Crystal	Space group	System	Theory	Remark	Result	observed
amorphous Co$_{67}$B$_{26}$Zr$_7$ alloy	-	-	r2SCAN meta-GGA	a learned potential made the glass	ρ 8.001 g cm⁻³; per-atom formation energy -0.087 eV atom⁻¹	-
BaPdS$_4$Sn	No. 140	-	r2SCAN meta-GGA	-	mass density 4.17 g cm⁻³; E$_{hull}$ (compound itself excluded from the hull) 56 meV atom⁻¹; crystal binding energy relative to isolated atoms 4.06 eV atom⁻¹	-
a-Si$_{0.57}$Al$_{0.43}$O$_{1.53}$N$_{0.17}$	-	-	r2SCAN+rVV10	a learned potential made the glass	ρ 2.699 g cm⁻³; Young's modulus of elasticity 111.327 GPa; mean cationic coordination number ⟨CN⟩ 4.143; average bond length 1.713 Å; per-atom formation energy -2.817 eV atom⁻¹	-
O$_6$S$_2$Sr$_4$	No. 1	-	r2SCAN meta-GGA	-	mass density 4.03 g cm⁻³; E$_{hull}$ (compound itself excluded from the hull) 87 meV atom⁻¹; crystal binding energy relative to isolated atoms 5.04 eV atom⁻¹	-
Co$_7$Fe$_9$	No. 221	-	r2SCAN meta-GGA	-	mass density 8.30 g cm⁻³	-
Cu$_2$O$_3$Zn	No. 119	-	r2SCAN+U	-	mass density 5.97 g cm⁻³; E$_{hull}$ (compound itself excluded from the hull) 37 meV atom⁻¹	-
Nb8Mn	I4/mmm	-	r2SCAN meta-GGA	-	mass density 8.594 g cm⁻³; mean distance to the closest neighbouring atom 2.756 Å; lattice parameter a 9.761 Å; lattice constant c 3.238 Å; ⟨d$_{NN}$⟩ (Mn site, 8-fold coordination) 2.721 Å	-
AcAs	No. 225	-	r2SCAN meta-GGA	-	mass density 7.50 g cm⁻³; E$_{hull}$ (compound itself excluded from the hull) -452 meV atom⁻¹; crystal binding energy relative to isolated atoms 4.98 eV atom⁻¹	-
Ge$_6$N$_6$NiZn	No. 225	-	HSE06 hybrid DFT	-	mass density 2.431 g cm⁻³; mean distance to the closest neighbouring atom 1.703 Å; lattice parameter a 12.07 Å; average distance from the Ge site to the atoms in its nearest-neighbour shell 1.618 Å	-
MgNiO$_8$Pt$_3$	No. 166	-	r2SCAN+U	-	mass density 8.37 g cm⁻³; E$_{hull}$ (compound itself excluded from the hull) 34 meV atom⁻¹	-
C$_2$In$_4$Ni	No. 147	-	r2SCAN+rVV10	-	mass density 6.84 g cm⁻³; E$_{hull}$ (compound itself excluded from the hull) 38 meV atom⁻¹; crystal binding energy relative to isolated atoms 4.47 eV atom⁻¹; DOS at E$_F$ 0.26 per eV per atom	-
ScHfGe	I4/mmm	-	r2SCAN meta-GGA	-	mass density 8.07 g cm⁻³; E$_{hull}$ (compound itself excluded from the hull) 117 meV atom⁻¹; crystal binding energy relative to isolated atoms 5.44 eV atom⁻¹; DOS at E$_F$ 1.06 per eV per atom	-
a-Se$_{69}$As$_{17}$Ge$_{14}$	-	-	r2SCAN+rVV10	a learned potential made the glass	ρ 4.254 g cm⁻³; Young's modulus of elasticity 13.638 GPa; CN_avg 2.450; average bond length 2.397 Å; per-atom formation energy -0.099 eV atom⁻¹	-
AsC$_2$InNb$_4$	No. 187	-	r2SCAN meta-GGA	-	mass density 8.02 g cm⁻³; E$_{hull}$ (compound itself excluded from the hull) 12 meV atom⁻¹; crystal binding energy relative to isolated atoms 6.40 eV atom⁻¹; DOS at E$_F$ 0.42 per eV per atom	-
amorphous In51Ga32Al17 oxide	-	-	r2SCAN+rVV10	a learned potential made the glass	ρ 5.81 g cm⁻³	-
In$_3$Ru	No. 136	-	r2SCAN meta-GGA	-	mass density 8.22 g cm⁻³; E$_{hull}$ (compound itself excluded from the hull) -242 meV atom⁻¹; crystal binding energy relative to isolated atoms 3.61 eV atom⁻¹	-
Ti2MoCr	Pmma	-	r2SCAN meta-GGA	-	mass density 6.53 g cm⁻³; E$_{hull}$ (compound itself excluded from the hull) 51 meV atom⁻¹; crystal binding energy relative to isolated atoms 4.64 eV atom⁻¹; DOS at E$_F$ 0.96 per eV per atom	-
CdCu$_3$S$_5$Sb	No. 4	-	r2SCAN+rVV10	-	mass density 4.81 g cm⁻³; E$_{hull}$ (compound itself excluded from the hull) 46 meV atom⁻¹; crystal binding energy relative to isolated atoms 3.56 eV atom⁻¹; DOS at E$_F$ 0.05 per eV per atom	-
a-In$_2$O$_3$-SnO$_2$-ZnO-Al$_2$O$_3$ (molar ratio 52.8:28.3:14.2:4.7)	-	-	r2SCAN+rVV10	a learned potential made the glass	ρ 6.66 g cm⁻³	-
Be2Al3BO8	P21/m	-	r2SCAN meta-GGA	-	mass density 3.66 g cm⁻³; E$_{hull}$ (compound itself excluded from the hull) 62 meV atom⁻¹; crystal binding energy relative to isolated atoms 6.40 eV atom⁻¹	-
C6H4Cu2N2S2	Ama2	-	r2SCAN+rVV10	elastically unstable	mass density 2.53 g cm⁻³	-
As$_2$CaGa$_2$Si$_2$	No. 166	-	r2SCAN+rVV10	-	mass density 4.19 g cm⁻³; E$_{hull}$ (compound itself excluded from the hull) 9 meV atom⁻¹; crystal binding energy relative to isolated atoms 3.98 eV atom⁻¹	-
Al$_2$InNP$_2$	No. 156	-	r2SCAN meta-GGA	-	mass density 3.638 g cm⁻³; mean distance to the closest neighbouring atom 2.166 Å; lattice parameter a 3.758 Å; lattice constant c 9.135 Å; mean separation ⟨d⟩ between phosphorus and its 4 closest neighbors 2.361 Å	-
GdGePt$_3$	No. 99	-	DFT (PBEsol)	-	mass density 14.72 g cm⁻³; mean distance to the closest neighbouring atom 2.507 Å; lattice parameter a 4.020 Å; lattice constant c 5.690 Å; ⟨d$_{NN}$⟩ (Gd site, 8-fold coordination) 3.017 Å	-
CaTaN2	R-3m	-	r2SCAN meta-GGA	-	mass density 8.61 g cm⁻³; E$_{hull}$ (compound itself excluded from the hull) 16 meV atom⁻¹; crystal binding energy relative to isolated atoms 6.34 eV atom⁻¹; DOS at E$_F$ 0.31 per eV per atom	-
H$_4$O$_3$Zn$_3$	No. 44	-	r2SCAN meta-GGA	-	mass density 3.94 g cm⁻³; E$_{hull}$ (compound itself excluded from the hull) 76 meV atom⁻¹; crystal binding energy relative to isolated atoms 3.13 eV atom⁻¹	-
Al$_4$Mg$_4$Mn$_3$Ru	No. 71	-	DFT (PBEsol)	-	mass density 3.597 g cm⁻³; mean distance to the closest neighbouring atom 2.566 Å; lattice parameter a 5.594 Å; b lattice parameter 8.326 Å; lattice constant c 9.338 Å; mean separation ⟨d⟩ between ruthenium and its 10 closest neighbors 2.647 Å	-
BaCu$_3$O$_4$	No. 65	-	r2SCAN meta-GGA	-	mass density 5.45 g cm⁻³; E$_{hull}$ (compound itself excluded from the hull) 11 meV atom⁻¹; crystal binding energy relative to isolated atoms 4.44 eV atom⁻¹	-
AlNbZr	No. 183	no spin	r2SCAN meta-GGA	-	mass density 6.23 g cm⁻³; crystal binding energy relative to isolated atoms 5.60 eV atom⁻¹; DOS at E$_F$ 0.561 per eV per atom	-
Mn$_3$P$_4$Y$_2$	No. 64	-	r2SCAN+rVV10	-	mass density 5.11 g cm⁻³; E$_{hull}$ (compound itself excluded from the hull) 205 meV atom⁻¹; crystal binding energy relative to isolated atoms 4.66 eV atom⁻¹; DOS at E$_F$ 0.42 per eV per atom	-
ordered In$_{0.5}$Ga$_{0.5}$P$_{0.5}$Sb$_{0.5}$	No. 11	-	DFT (PBEsol)	-	mass density 6.204 g cm⁻³; mean distance to the closest neighbouring atom 2.569 Å; lattice parameter a 3.717 Å; b lattice parameter 4.987 Å; lattice constant c 9.791 Å; angle between the a and c axes of the conventional cell 95.86 °	-
ClKO$_3$ phase II	-	-	r2SCAN meta-GGA	-	mass density 2.558 g cm⁻³; mean distance to the closest neighbouring atom 1.769 Å; lattice parameter a 5.748 Å; ⟨d$_{NN}$⟩ (K site, 19-fold coordination) 3.324 Å	ClKO3 (monoclinic, P21/m): density 2.32 g/cm³